Calculated properties

Q: What does r²SCAN give for SrAuIn (Pnma)?
A: The interband ε2 (3 eV) is 9.6 and the interband ε2 (5 eV) is 5.0.

Q: What does r²SCAN give for Ca3Cu2In3 (C2/m)?
A: The interband ε2 (0.5 eV) is 64, the interband ε2 (0.75 eV) is 40, the interband ε2 (1 eV) is 29, the interband ε2 (1.25 eV) is 23, the interband ε2 (1.5 eV) is 18 and the interband ε2 (2 eV) is 12.

Q: What does r²SCAN give for MgPtAgZn (F-43m)?
A: The interband ε2 (3 eV) is 6.8 and the interband ε2 (5 eV) is 3.8.

Q: What does r²SCAN give for VSn2 (Fddd)?
A: The interband ε2 (3 eV) is 23 and the interband ε2 (5 eV) is 12.

Q: What does r²SCAN give for MgPd2Sn (P4/mmm)?
A: The interband ε2 (3 eV) is 8.4 and the interband ε2 (5 eV) is 6.8.

Task: estimate the r²SCAN result for Ca3RuGa3 (C2/m).
Answer: interband ε2 (0.5 eV) 57, interband ε2 (0.75 eV) 35, interband ε2 (1 eV) 25, interband ε2 (1.25 eV) 21, interband ε2 (1.5 eV) 18 and interband ε2 (2 eV) 15

Task: estimate the r²SCAN result for Mg6Ga5Bi (Cmmm).
Answer: interband ε2 (0.5 eV) 80, interband ε2 (0.75 eV) 61, interband ε2 (1 eV) 36, interband ε2 (1.25 eV) 18, interband ε2 (1.5 eV) 12 and interband ε2 (2 eV) 18

Q: What does r²SCAN give for Cu4Zn3 (I4/mmm)?
A: The interband ε2 (3 eV) is 9.5 and the interband ε2 (5 eV) is 5.5.